Calculated properties

formula	space group	method	magnetic moment [μB/formula unit]
palladium phosphide sulfide	C2/c, No. 15	r2SCAN+rVV10	0.00
Bi2Se2S	R-3m	HSE06+D3	0.00
cesium metaarsenite	Ama2, No. 40	r²SCAN	0.00
Cu2FeInSe4	P-4m2, No. 115	r²SCAN	0.00
Ba2CrTaO6	P63/mmc	r2SCAN+U	0.00
SrSn2As2	P-3m1, No. 164	r²SCAN	0.00
full-Heusler Co2MnSn	-	revPBE+D3	5.02
Sc6FeAs2	P-62m, No. 189	r²SCAN	0.56